[r²SCAN] Co2Ni2RuSi10 in R3m, rhombohedral, [0001] axis strained uniaxially by -1.2%: average volume per atom = 13.0 A^3/atom